Simulation summary

| compound | symmetry | system | functional | result |
|---|---|---|---|---|
| Hf12In3Ga | P4/mmm | Nb substituting for Hf (site 1 of 5), 1 in 24 | DFT-PBEsol | mean density of states in a window of roughly ±0.4 eV centred on E_F 0.815 states/eV per atom |
| Ga6Pt4Y | P-6m2, #187 | - | DFT-r2SCAN | average Bader charge of Y 1.84 e; average Bader charge of Pt -1.35 e; average Bader charge of Ga 0.60 e |